Computed values

crystal & space group & theory & remark & result \\
\hline
SrMn$_3$V$_4$O$_{12}$ & Im-3 & DFT-PBE & another spin order may be lower & net moment 19.0 μB/formula unit \\
Pa$_2$GeSe & I4$_1$/amd & r²SCAN+rVV10 & - & total spin moment 0.00 μB per formula unit \\
BaSr$_3$Zn$_4$Sn$_{19}$ & R3m & r²SCAN+rVV10 & - & magnetic moment 0.00 μB per formula unit \\
MgTi4C4O & I4/mmm & DFT (r2SCAN) & - & total spin moment per formula unit 0.00 μB \\
MnNiPdSe$_6$ & P312 & DFT-PBEsol & not the ground state & magnetic moment 2.89 μB per formula unit \\
La$_2$Be$_3$H$_{12}$ & Im-3m & r²SCANh & - & total magnetization 0.00 μB per formula unit \\
quartz-type GeO$_2$ & - & DFT (r2SCAN) & - & total magnetization per formula unit 0.00 μ_B \\
LiAsO$_3$ & P-31m & r²SCANh & - & magnetic moment per formula unit 0.00 μB \\
ScMgZn$_2$ & Fm-3m & DFT (r2SCAN) & - & total spin moment per formula unit 0.00 μB \\
ScBe$_2$H & P-6m2 & DFT (r2SCAN) & - & net moment per formula unit 0.00 μB \\
Co2PtO4 & Imma & DFT-PBEsol & not the ground state & magnetic moment 5.59 μB/formula unit \\
Mn$_5$C$_2$ & C2/c & DFT (r2SCAN) & - & magnetic moment 1.27 μB/formula unit \\
Ag$_{11}$V$_{12}$IF$_{72}$ & P2/m & DFT (r2SCAN) & - & total magnetic moment per formula unit 0.00 μB \\
UPd2Si2 & #139 & mBEEF & - & magnetic moment 0.00 μB per formula unit \\
monoclinic CaGa$_2$O$_4$ & - & hybrid DFT (HSE06) & - & magnetic moment per formula unit 0.00 μB \\
L12 FeNi$_3$ & - & revPBE & - & magnetic moment 4.88 μB/formula unit \\